Computed values

Within r2SCAN+rVV10, a neutral yttrium-site vacancy in YScN2 (R-3m, no. 166) (28 atoms per supercell) (remark: doubtful: the moment doesn't fit the electron count, so bands are partly filled on this k-mesh) is found to have a calculated widest gap near the Fermi level of 0.792 eV and a calculated gap between filled and empty levels of 0.000 eV.